DFT results

Calculations on Br3F (Cmc21) (at 6 GPa) with SCAN+rVV10 yield a theoretical Eg of 1.21 eV.
Calculations on NaTbO2 (I41/amd) with HSE06 (remark: 4f levels left out) yield a theoretical Eg of 5.63 eV.
With HSE06, we obtain for ordered ZnS0.5Se0.5 (P3m1, #156) a theoretical Eg of 2.68 eV.
Calculations on a (10-10)-oriented Ti3In3Al2 surface (P-62m, #189) (film thickness 19.2 Å) with HSE06 yield a theoretical Eg of 0.00 eV.